Computed values

C10H2Ag4O8 (space group #14) | r2SCAN+rVV10 | electron effective mass m* 5.10 m₀
RbCaCuCl4 (space group #11) | r2SCAN+rVV10 | electron effective mass m* 0.46 m₀
K2AgAuH6 (space group #139) | DFT (r2SCAN) | electron effective mass m* 0.54 m₀
Cu2CdSiSe2Te2 (space group #5), -2% uniaxial strain along [001] | DFT (r2SCAN) | electron effective mass m* 0.10 m₀
Cu2CaSiS3Se (space group Cm) | vdW-DF3-opt1 | electron effective mass m* 0.27 m₀
Cs3NaHg2Cl8 (space group P-3m1) | r2SCAN+rVV10 | electron effective mass m* 0.59 m₀
CuPtIrS4 (space group #74) | DFT (r2SCAN) | electron effective mass m* 0.30 m₀
InTaF6 (space group #1) | DFT (r2SCAN) | electron effective mass m* 6.10 m₀
La2PdScO6 (space group #12) | DFT (r2SCAN) | electron effective mass m* 2.80 m₀
BeMgSe2 (space group #115) | DFT (r2SCAN) | electron effective mass m* 0.46 m₀
Cs5BrCl4 (space group #87) | r2SCAN+rVV10 | electron effective mass m* 0.41 m₀
Ga4BSb5 (space group #82) | DFT-PBEsol (remark: doubtful) | electron effective mass m* 0.03 m₀